Calculated properties

With r2SCAN+rVV10, we obtain for a film of Be(0001) on β-gallia-structured Ga2O3(100) (remark: this method failed its lab check) an ideal work of separation of 0.48 J m-2, a Wad (capped at 2γ_metal) of 0.48 J m-2 and a Young's contact angle of 139 °.

With r²SCAN, we obtain for Sc2NTe (space group R-3m, no. 166) a ρ × λ (worst axis) of 138 ×10⁻¹⁶ Ω m².

With DFT-LDA, we obtain for NiS2 (space group R-3m) a near-Fermi-level density of states (DOS, window half-width ≈ 0.2 eV) of 0.535 states/eV per atom and a mean Fermi velocity ⟨vF⟩ of 3.709 10⁵ m/s.

With r2SCAN with HSE06's shift, we obtain for Si67N33 glass (density 2.591 g/cm³) (remark: a learned potential made the glass; this method failed a lab check: refractive index) an optical constant n at 633 nm of 3.353.

Calculations on K2WBr4F2 (space group C2/m, no. 12) with r2SCAN+U+rVV10 yield an antiferromagnetic ordering temperature of 5.1 K, a mean-field ordering temperature of 13 K, a paramagnetic Curie–Weiss temperature of -13 K, a magnon bandwidth of 3.4 meV and a spin-wave velocity along the fastest direction of 3.2 km s⁻¹.

Calculations on NpHCl6 (space group P-1, no. 2) with r2SCAN+rVV10 yield a formation energy of -1.52 eV/atom.

Calculations on Ta3Mn3Ir3Al2Tl (space group Imm2) (-1.5% biaxial strain in the (001) plane) with r²SCAN yield a maximum first-shell bond length around aluminum of 2.630 Å and a lattice strain perpendicular to the (001) planes of 1.457 %.

With PET-OMat-S (machine-learned potential), we obtain for Ti5WCu2 (space group I4/mmm) (remark: without LO-TO splitting) an ω_max(Γ) of 238 cm-1.